rock-salt InP (space group Fm-3m) / SevenNet-l3i5 (machine-learned potential) / volume of the conventional unit cell (Z = 4): 170.1 Å³